Zr2Cr2Si2C (C2/m) / r²SCAN / maximum spin moment within an atomic sphere 1.26 μB
triclinic CsCuIBr₆ (P1) / r2SCAN+rVV10 / avg. Bader vol. (Cs) 38.5 Å3 / avg. Bader vol. (Cu) 14.9 Å3 / avg. Bader vol. (I) 31.0 Å3 / avg. Bader vol. (Br) 37.7 Å3
P2₁/c Co₂Al₉ (001) covered by Pm3̄m HfIr₃ (100) / r2SCAN+rVV10 / ideal work of separation 6.65 J/m² / minimum atom–atom distance between film and substrate 2.48 Å / contact potential difference Φ(HfIr₃) − Φ(Co₂Al₉) 0.99 eV
triclinic HfMn₁₁B (P1) / r²SCAN / N(EF) including spin-orbit coupling 0.64 per eV per atom / cohesion energy calculated with SO coupling 3.66 eV atom⁻¹
orthorhombic CTe₂ (Pbcn) / TASK / calculated direct gap Eg,dir 1.631 eV
monoclinic La₂MgIr₂ (C2/c) / r²SCAN / R at λ = 450 nm 50 % / R at λ = 550 nm 48 % / R at λ = 633 nm 51 % / R at λ = 650 nm 52 %
P6₃/mmc MoS₂ (0001) covered by Fd3̄m LaRu₂ (111) / r2SCAN+rVV10 / minimum atom–atom distance between film and substrate 2.62 Å / interface dipole barrier -1.85 eV
monoclinic BaI₂O₆ (C2/c), oxygen-site sulfur (site 3 of 3), on 1 of 24 sublattice sites / r²SCAN / energy of substitution 2.65 eV
Rb2HgO2 (I4/mmm), (110) surface, ending in Rb2HgO2 over Rb2HgO2 / r²SCAN / calculated surface bandgap Eg 2.41 eV
trigonal Sr₃Fe₂RuO₉ (P3̄m1), (011̄2)-oriented surface, half a plane of O termination above SrFeO, 2 O and SrFeO and, on the other side, half a plane of O termination above SrRuO / r²SCAN / averaged surface energy E_surf 1.12 J/m² / azimuthally averaged mean surface stress (tensile > 0) 1.4 N/m
orthorhombic ordered Ba₂.₅Sr₀.₅Ag (Immm) / r²SCAN / average volume per atom 51.5 Å3/atom
monoclinic Au₂Cu₃ (C2/m) / EAM (force field) / Voigt–Reuss–Hill shear modulus 25.17 GPa / polycrystalline Young's modulus (Hill) 70.62 GPa / ΔE relative to R3̄m -43.25 meV per atom / ν_VRH 0.403 / polycrystalline longitudinal sound velocity 3.349 km/s / S-wave velocity of the polycrystalline material 1.349 km/s
cubic K₂TeCl₆ (Fm3̄m) / r2SCAN+rVV10 / calculated direct gap Eg^dir 2.89 eV / calculated band gap including spin-orbit coupling 2.50 eV
Tl5PuSe4 (C2/m) / r2SCAN+rVV10 / absolute local spin moment on Pu including SOC 4.63 μB
orthorhombic Ca₂InCl₅ (Cmcm) / r2SCAN+rVV10 / average volume per atom 28.5 Å3/atom
trigonal NaLuTe₂ (P3̄m1) / HSE / calculated Eg 1.91 eV
tetragonal BaPd₂GeSe₄ (I4̄2m) / r2SCAN+rVV10 / n(Ge 4p) per atom summed over filled states 2.2 / n(Se 4p) per atom summed over filled states 4.6 / occupied Se 4p band center relative to the Fermi level -3.67 eV
Sc2TiNbGe2 (P-4m2), +1.5% biaxial strain in the (001) plane / r²SCAN / out-of-plane strain ε⊥ for the (001) orientation -0.821 %
orthorhombic Na₂UMo₂O₁₀ (P2₁2₁2₁) / r²SCAN / Vzz(U) 95.8 ×10²¹ V/m² / (Vxx − Vyy)/Vzz at the U site 0.11
Nb8Cu2AlIn (P422) / HSE / near-Fermi-level density of states (DOS, window half-width ≈ 0.4 eV) 0.620 states/eV per atom / Voigt–Reuss–Hill shear modulus 76.99 GPa / polycrystalline Young's modulus (Hill) 200.9 GPa / maximum zone-centre phonon frequency ω_max of the modelled cell 431.0 cm-1 / energy of mixing ΔE_mix (reference states: Nb₄CuIn and Nb₄CuAl, both in space group I422) -13.63 meV per atom / ν_VRH 0.304
monoclinic Sr₂Ag₃Sn (Cm) / r²SCAN / resistivity × MFP, worst axis 49.8 ×10⁻¹⁶ Ω m²
diamond cubic Si (Fd3̄m), zinc-vacancy complex / r²SCAN / acceptor ionization energy (0/-1) 0.51 eV / (-1/-2) double acceptor level above the valence band 0.76 eV
tetragonal MgInAlTe₄ (I4̄) / r2SCAN+rVV10 and r2SCAN / centre of the most intense infrared absorption band 239 cm-1 / intensity of the strongest infrared line 519 km/mol / total intensity of the IR-active modes 1643 km/mol / largest ωLO among the polar modes 341 cm-1
trigonal Hf₂TiPt₉ (P3̄m1), biaxially strained by -2.25% in the (0001) plane / PET-OMAD-S (machine-learned potential) / frequency of the lowest Γ-point optical mode (negative values denote imaginary frequencies) 79.81 cm-1
triclinic FePdSnGeS₄ (P1̄), spin polarisation off / r2SCAN+rVV10 / ρ_calc 5.37 g/cm³ / E_coh 3.90 eV atom⁻¹ / density of states at the Fermi level 0.432 per eV per atom
rhombohedral CuAu₆In₃ (R3̄) / r²SCAN / average Bader charge of Cu 0.30 e / average Bader charge of Au -0.46 e / average Bader charge of In 0.82 e
tetragonal ordered Ta₀.₃₇₅Nb₀.₆₂₅ (P4/mmm), neutral niobium vacancy (site 2 of 3), supercell size: 32 atoms / r²SCAN / avg. 1NN radial relaxation around the defect (+ outward, − inward) -0.029 Å / maximum displacement of a host atom from its unrelaxed position 0.051 Å
orthorhombic Bi (Cmmm) / r2SCAN+rVV10 / ratio of absorption cross-section to particle volume for a small sphere suspended in water at wavelengths of 400 to 700 nm 2.0 μm²/μm³ / ratio of absorption cross-section to particle volume for a small sphere suspended in water at wavelengths of 700 to 1350 nm 0.40 μm²/μm³
rhombohedral ordered Hf₀.₂₅Zr₀.₇₅Se₂ (R3̄m), 2D slab, number of layers: 3 / rVV10 / energy of cleavage 0.38 J/m²
orthorhombic Ce₂Ru₂In₃ (Pnma) / r²SCAN / NN Ce–Ru separation 2.25 Å / NN Ru–In separation 2.79 Å / NN Ce–In separation 3.19 Å
hexagonal Y₆PdTe₂ (P6̄2m) / r2SCAN+rVV10 / heat of formation -0.91 eV atom⁻¹
rock salt MgO, complex of oxygen-site nitrogen and magnesium-site sodium / PBE0 (remark: N_O–Na_Mg(+4) may not be converged) / (+4/+3) transition level above the valence band 0.58 eV